Calculated properties

compound & symmetry & theory & result \\
\hline
C1 N1 Nb1 Zr1 & Pmm2 & DFT-HSE06 & unit cell volume (Z = 2) 91.55 Å³; volume per atom 11.44 Å³ \\
Al4 Ir6 Ta1 V1 & I4/mmm & rMS-RPBEl & unit cell volume 333.1 Å³; number of atoms in the cell 24; volume per atom 13.88 Å³ \\